DFT results

[HISS] V8Pd (I4/mmm), pressurized to 4.5 GPa: mean atomic volume = 12.8 Å³/atom
[r2SCAN+rVV10] SrCaAu2Sb2 (P-3m1): DOS at the Fermi level (SOC included) = 0.03 per eV per atom
[r2SCAN meta-GGA] Ba3AlN3 (P63/m): minimum optical phonon frequency ω_min at the Γ point (imaginary modes negative) = 61.14 cm-1, directionally averaged lattice thermal conductivity κL at 300 K = 2.594 W/m·K, lattice thermal conductivity κ⊥ (normal to c) at 300 K = 1.936 W/m·K, lattice thermal conductivity in the c direction at 300 K = 3.911 W/m·K, Tr(κL)/3 at 300 K with zero isotopic mass variance = 2.599 W/m·K
[r2SCAN meta-GGA] BaInTaO5 (C2/c): enthalpy of formation = -2.76 eV/atom